| Crystal | Symmetry | Functional | ε′(633 nm) | Imaginary relative permittivity (2nk) at 633 nm |
|---|---|---|---|---|
| Ba2Cu2Al | Immm | DFT-r2SCAN | -4.2 | 13 |
| Cu4Au3Ge | P4/mmm | DFT-r2SCAN | -15 | 11 |